{"formula": "monoclinic AmK5P4Ta", "sg": "Cc", "xc": "r²SCAN+rVV10", "average Bader charge of K [e]": 0.75, "average Bader charge of Am [e]": 1.29, "average Bader charge of Ta [e]": 1.52, "average Bader charge of P [e]": -1.63}
{"formula": "monoclinic NiO4V", "sg": "Cm", "xc": "r²SCAN+U", "average Bader charge of Ni [e]": 1.52, "average Bader charge of V [e]": 2.37, "average Bader charge of O [e]": -0.97}